Computed values

We ran PBE+U on K3CoTi7O17 [Cm, monoclinic] and found that its total magnetic moment is 0.00 μB per formula unit.